cassiterite (tin dioxide) by rSCAN => cell volume (Z = 2) 72.19 Å³
ScCuGa2 (space group Cmcm) by GGA-PBEsol => cell volume V 249.3 Å³, number of atoms in the cell 16
Al₅AsSe₄ (space group Immm, #71) by r²SCAN => volume of the unit cell (Z = 2) 392.1 Å³
GeSn₂N₄ (space group P2₁/m, #11) by MACE-MPA-0 (machine-learned potential) => unit cell volume 217.3 Å³, number of formula units Z 2
zinc-blende Sn₀.₅Ge₀.₅ by GGA-PBEsol => unit-cell volume 228.0 Å³, number of atoms in the cell 8
Cs₂OsO₄Br₂ (space group R3m, #160) by r2SCAN+rVV10 => cell volume V (hexagonal axes, Z = 3) 851.0 Å³, volume per atom 31.52 Å³
WAlB (space group Cmcm) by PET-MAD-S 1.6 (machine-learned potential) => volume of the unit cell (12 atoms) 137.8 Å³
Ir2Si (space group Fm-3m) by SCAN => unit cell volume (Z = 4) 171.5 Å³, volume per atom 14.29 Å³
Ir2Co8CuNi (space group C2) by PET-OMat-S (machine-learned potential) => cell volume V 280.0 Å³, number of atoms in the cell 24
Ga4PAs3 (space group Amm2) by PET-OMat-S (machine-learned potential) => unit-cell volume 368.9 Å³, number of atoms in the cell 16
ordered GaAs₀.₈Sb₀.₂ (space group R3m, #160) by MACE-MPA-0 (machine-learned potential) => unit cell volume (hexagonal axes, 30 atoms) 744.9 Å³, volume per atom 24.83 Å³
BeO2 (space group Pa-3) by r2SCAN+D3(BJ)-ATM => unit cell volume (12 atoms) 77.80 Å³, volume per atom 6.483 Å³
Cs₄CuAgAs₂ (space group C2/m, #12) by PET-OMAD-S (machine-learned potential) => unit cell volume 545.4 Å³, number of atoms in the cell 16
ScTaS₄ (space group P2/m, #10) by rVV10 => volume of the unit cell 128.9 Å³, number of atoms in the cell 6
B4N3Sb (space group P-6m2) by DFT-LDA => unit-cell volume (Z = 1) 97.71 Å³
Sr₃Fe₂O₄Cl₂ (space group I4/mmm, #139) by r2SCAN+rVV10 => volume of the conventional unit cell 357.1 Å³, number of atoms in the cell 22